Computed values

According to PBEsol with spin–orbit coupling, Ca4 Ga3 Pt1 (space group Pmm2) has a plasma energy (a) of 4.3 eV, a plasma energy (b) of 3.4 eV and a plasma energy (c) of 1.9 eV.
According to r2SCAN, Ba1 Cu1 (space group P6_3/mmc) has a plasma energy of 2.7 eV, a root mean square Fermi speed of 0.48 ×10⁶ m/s, a coupling weighted logarithmic mean phonon energy of 8.5 meV, a coupling weighted root mean square phonon energy of 10 meV, a lambda times mean square phonon energy of 20 meV² and a phonon energy below which half of lambda lies of 8.3 meV.